First-principles data

compound  space group  system  theory  result
Sr₂Co₂ScN₃  Cmc2₁  -  PET-OMat, harmonic, on a structure that the potential relaxed and DFT didn't  edge ratio ν_high/ν_low of the lowest-lying vibrational band gap predicted by an ML potential (1 for a gapless spectrum) 1.25; vibrational zero-point energy calculated with a machine learning force field 56.2 meV atom⁻¹; vibrational entropy at 298 K by a learned potential 200.0 J/(mol K)
Ca₁₀Sb₄O₃  I4/mmm  element: Ca  a learned potential, harmonic, on a structure that the potential relaxed and DFT didn't  edge ratio ν_high/ν_low of the lowest-lying vibrational band gap predicted by an ML potential (1 for a gapless spectrum) 1; vibrational zero-point energy calculated with a machine learning force field 34.8 meV atom⁻¹; vibrational entropy at 298 K by a learned potential 541 J/(mol K); centroid of the Ca partial VDOS from a machine-learned force field (MLFF) 180 cm^-1; one-dimensional root-mean-square displacement of calcium at 298 K (MLIP) 0.100 Å
ScInO₃  P6₃cm  -  a learned potential, harmonic, on a structure that the potential relaxed and DFT didn't  edge ratio ν_high/ν_low of the lowest-lying vibrational band gap predicted by an ML potential (1 for a gapless spectrum) 1.05; vibrational zero-point energy calculated with a machine learning force field 65.5 meV atom⁻¹; vibrational entropy at 298 K by a learned potential 95.0 J/(mol K)
ordered KTe₀.₅S₁.₅  P2₁/c  -  a learned potential, harmonic, on a structure that the potential relaxed and DFT didn't  edge ratio ν_high/ν_low of the lowest-lying vibrational band gap predicted by an ML potential (1 for a gapless spectrum) 1.06; vibrational zero-point energy calculated with a machine learning force field 30.3 meV atom⁻¹; vibrational entropy at 298 K by a learned potential 111.9 J/(mol K)
HgTaHS₂  P6̄m2  element: Ta  a learned potential, harmonic, on a structure that the potential relaxed and DFT didn't  edge ratio ν_high/ν_low of the lowest-lying vibrational band gap predicted by an ML potential (1 for a gapless spectrum) 1.25; vibrational zero-point energy calculated with a machine learning force field 78.7 meV atom⁻¹; vibrational entropy at 298 K by a learned potential 140.5 J/(mol K); centroid of the Ta partial VDOS from a machine-learned force field (MLFF) 171 cm^-1
BaCrHfO₆  P1̄  -  PET-MAD, harmonic, on a structure that the potential relaxed and DFT didn't  edge ratio ν_high/ν_low of the lowest-lying vibrational band gap predicted by an ML potential (1 for a gapless spectrum) 1.09; vibrational zero-point energy calculated with a machine learning force field 67.8 meV atom⁻¹; vibrational entropy at 298 K by a learned potential 207.9 J/(mol K)
LaMgNiN2  P4/nmm  -  PET-OMat, harmonic, on a structure that the potential relaxed and DFT didn't  edge ratio ν_high/ν_low of the lowest-lying vibrational band gap predicted by an ML potential (1 for a gapless spectrum) 1.02; vibrational zero-point energy calculated with a machine learning force field 54.3 meV atom⁻¹; vibrational entropy at 298 K by a learned potential 130.5 J/(mol K)
Sr3O2(SO4)  P-1  -  PET-MAD, harmonic, on a structure that the potential relaxed and DFT didn't  edge ratio ν_high/ν_low of the lowest-lying vibrational band gap predicted by an ML potential (1 for a gapless spectrum) 1.16; vibrational zero-point energy calculated with a machine learning force field 66.9 meV atom⁻¹; vibrational entropy at 298 K by a learned potential 247 J/(mol K)
GdIn₃Ga₈F₃₆  P321  element: Gd  a learned potential, harmonic, on a structure that the potential relaxed and DFT didn't  edge ratio ν_high/ν_low of the lowest-lying vibrational band gap predicted by an ML potential (1 for a gapless spectrum) 1.02; vibrational zero-point energy calculated with a machine learning force field 56.6 meV atom⁻¹; vibrational entropy at 298 K by a learned potential 1085 J/(mol K); centroid of the Gd partial VDOS from a machine-learned force field (MLFF) 149 cm^-1; one-dimensional root-mean-square displacement of gadolinium at 298 K (MLIP) 0.087 Å
Cu5ScO4  Pmma  -  PET-MAD, harmonic, on a structure that the potential relaxed and DFT didn't  edge ratio ν_high/ν_low of the lowest-lying vibrational band gap predicted by an ML potential (1 for a gapless spectrum) 1; vibrational zero-point energy calculated with a machine learning force field 54.8 meV atom⁻¹; vibrational entropy at 298 K by a learned potential 287 J/(mol K)
Y₂TiN₂  I4/mmm  -  PET-OMat, harmonic, on a structure that the potential relaxed and DFT didn't  edge ratio ν_high/ν_low of the lowest-lying vibrational band gap predicted by an ML potential (1 for a gapless spectrum) 1.03; vibrational zero-point energy calculated with a machine learning force field 53.1 meV atom⁻¹; vibrational entropy at 298 K by a learned potential 111.5 J/(mol K)
Ga₂O₂(SeO₃)  P1̄  -  PET-MAD, harmonic, on a structure that the potential relaxed and DFT didn't  edge ratio ν_high/ν_low of the lowest-lying vibrational band gap predicted by an ML potential (1 for a gapless spectrum) 1.02; vibrational zero-point energy calculated with a machine learning force field 69.7 meV atom⁻¹; vibrational entropy at 298 K by a learned potential 156.8 J/(mol K)
LuScSbAs  R3m  -  a learned potential, harmonic, on a structure that the potential relaxed and DFT didn't  edge ratio ν_high/ν_low of the lowest-lying vibrational band gap predicted by an ML potential (1 for a gapless spectrum) 1.06; vibrational zero-point energy calculated with a machine learning force field 27.4 meV atom⁻¹; vibrational entropy at 298 K by a learned potential 145.2 J/(mol K)
In₂AlO₄  P2/m  -  PET-MAD, harmonic, on a structure that the potential relaxed and DFT didn't  edge ratio ν_high/ν_low of the lowest-lying vibrational band gap predicted by an ML potential (1 for a gapless spectrum) 1.05; vibrational zero-point energy calculated with a machine learning force field 68.8 meV atom⁻¹; vibrational entropy at 298 K by a learned potential 133.0 J/(mol K)
SrGa2Sn3  Pmc21  -  PET-MAD, harmonic, on a structure that the potential relaxed and DFT didn't  edge ratio ν_high/ν_low of the lowest-lying vibrational band gap predicted by an ML potential (1 for a gapless spectrum) 1; vibrational zero-point energy calculated with a machine learning force field 23.1 meV atom⁻¹; vibrational entropy at 298 K by a learned potential 246.0 J/(mol K)
Sc2Ga3N5  Pmn21  -  PET-MAD, harmonic, on a structure that the potential relaxed and DFT didn't  edge ratio ν_high/ν_low of the lowest-lying vibrational band gap predicted by an ML potential (1 for a gapless spectrum) 1; vibrational zero-point energy calculated with a machine learning force field 73.9 meV atom⁻¹; vibrational entropy at 298 K by a learned potential 162 J/(mol K)
Y₂BiO₅  P1̄  -  PET-MAD, harmonic, on a structure that the potential relaxed and DFT didn't  edge ratio ν_high/ν_low of the lowest-lying vibrational band gap predicted by an ML potential (1 for a gapless spectrum) 1.01; vibrational zero-point energy calculated with a machine learning force field 56.8 meV atom⁻¹; vibrational entropy at 298 K by a learned potential 177.6 J/(mol K)
ZrTi2Ni3As  Pmm2  -  PET-OMat, harmonic, on a structure that the potential relaxed and DFT didn't  edge ratio ν_high/ν_low of the lowest-lying vibrational band gap predicted by an ML potential (1 for a gapless spectrum) 1; vibrational zero-point energy calculated with a machine learning force field 34.5 meV atom⁻¹; vibrational entropy at 298 K by a learned potential 210.0 J/(mol K)
BiGaO₃  Pmc2₁  -  a learned potential, harmonic, on a structure that the potential relaxed and DFT didn't  edge ratio ν_high/ν_low of the lowest-lying vibrational band gap predicted by an ML potential (1 for a gapless spectrum) 1; vibrational zero-point energy calculated with a machine learning force field 60.6 meV atom⁻¹; vibrational entropy at 298 K by a learned potential 114.0 J/(mol K)
Y₂NiBi₄  Pccm  -  PET-MAD, harmonic, on a structure that the potential relaxed and DFT didn't  edge ratio ν_high/ν_low of the lowest-lying vibrational band gap predicted by an ML potential (1 for a gapless spectrum) 1.08; vibrational zero-point energy calculated with a machine learning force field 17.2 meV atom⁻¹; vibrational entropy at 298 K by a learned potential 335.3 J/(mol K)
TiTa₃N₆  C2  -  PET-MAD, harmonic, on a structure that the potential relaxed and DFT didn't  edge ratio ν_high/ν_low of the lowest-lying vibrational band gap predicted by an ML potential (1 for a gapless spectrum) 1.07; vibrational zero-point energy calculated with a machine learning force field 65.5 meV atom⁻¹; vibrational entropy at 298 K by a learned potential 205 J/(mol K)
Mg₃NiSb  Pbam  -  PET-OMat, harmonic, on a structure that the potential relaxed and DFT didn't  edge ratio ν_high/ν_low of the lowest-lying vibrational band gap predicted by an ML potential (1 for a gapless spectrum) 1; vibrational zero-point energy calculated with a machine learning force field 30.9 meV atom⁻¹; vibrational entropy at 298 K by a learned potential 169.0 J/(mol K)
Sr₇Mg₄Cd₁₃As₁₆  P3̄m1  element: Cd  a learned potential, harmonic, on a structure that the potential relaxed and DFT didn't  edge ratio ν_high/ν_low of the lowest-lying vibrational band gap predicted by an ML potential (1 for a gapless spectrum) 1.08; vibrational zero-point energy calculated with a machine learning force field 24.7 meV atom⁻¹; vibrational entropy at 298 K by a learned potential 1600 J/(mol K); centroid of the Cd partial VDOS from a machine-learned force field (MLFF) 94 cm^-1
BaCa₂O₃  Pmma  -  PET-MAD, harmonic, on a structure that the potential relaxed and DFT didn't  edge ratio ν_high/ν_low of the lowest-lying vibrational band gap predicted by an ML potential (1 for a gapless spectrum) 1; vibrational zero-point energy calculated with a machine learning force field 46.1 meV atom⁻¹; vibrational entropy at 298 K by a learned potential 152.4 J/(mol K)